Simulation summary

kappa-alumina
functional: HSE06 hybrid DFT
theoretical band gap: 7.00 eV
observed: Al2O3 (α, R-3c): band gap 8.7 eV (single crystal)